{"formula": "Zn2InPN4", "sg": "Pmn2_1, #31", "case": "(120) slab, Zn-terminated, with N, In (out of InN), N (out of InN) and ZnPN2 beneath", "xc": "r2SCAN", "theoretical surface gap [eV]": 1.73}
{"formula": "MgMnSe2", "sg": "P-4m2, #115", "case": "(112) slab, MgMnSe2-terminated, with MgMnSe2 beneath", "xc": "r2SCAN+rVV10", "theoretical surface gap [eV]": 2.44}
{"formula": "calcite CaCO3", "sg": "R-3c, #167", "case": "(10-11) slab, terminated by half a layer of CaO2, with CO beneath", "xc": "r2SCAN", "theoretical surface gap [eV]": 5.13}
{"formula": "PtSe2", "sg": "R-3m, #166", "case": "(0001) slab, Se-terminated, with Pt beneath", "xc": "r2SCAN+rVV10", "theoretical surface gap [eV]": 0.47}